Computed values

Within r2SCAN+D3(BJ), Bi3SbTe6 (Pm, no. 6) is found to have a volume of the unit cell (Z = 1) of 344.8 Å³.
MgZr2S4 (Cmmm, no. 65) was studied in r2SCAN, where its unit cell volume (Z = 2) equals 276.8 Å³ and its volume per atom equals 19.77 Å³.
NdRhGe (Pnma, no. 62) was studied in r2SCAN, where its cell volume V equals 238.8 Å³, its number of atoms in the cell equals 12 and its volume per atom equals 19.90 Å³.
Within r2SCAN, CdSnTeO6 (P321, no. 150) is found to have a unit-cell volume (27 atoms) of 339.4 Å³.
V5MnSi2 (P-4m2, no. 115) was studied in r2SCAN, where its unit cell volume equals 98.65 Å³ and its number of atoms in the cell equals 8.
ScY2AlGaN5 (Cm, no. 8) was studied in SOGGA, where its unit-cell volume equals 273.4 Å³ and its number of atoms in the cell equals 20.
Within PBEsol, Sc3In2Se6 (C2/m, no. 12) is found to have a unit cell volume of 543.6 Å³, a number of formula units Z of 2 and a volume per atom of 24.71 Å³.
Within RPBE, vacancy-ordered double perovskite Rb2SnBr6 (Fm-3m) is found to have a volume of the conventional unit cell of 1526 Å³, a number of formula units Z of 4 and a volume per atom of 42.38 Å³.
Within PBE, TaGeSi (Cm, no. 8) is found to have a cell volume of 282.4 Å³, a number of atoms in the cell of 18 and a volume per atom of 15.69 Å³.
Within BEEF-vdW, CdWN2 (P63mc) is found to have a unit cell volume (8 atoms) of 100.7 Å³.
Within r2SCAN, NiPtAu2 (P-6m2) is found to have a cell volume (4 atoms) of 61.74 Å³ and a volume per atom of 15.43 Å³.
HfSi5C6 (P3m1, no. 156) was studied in PET-OMAD-S (machine-learned potential), where its unit cell volume equals 134.7 Å³, its number of formula units Z equals 1 and its volume per atom equals 11.22 Å³.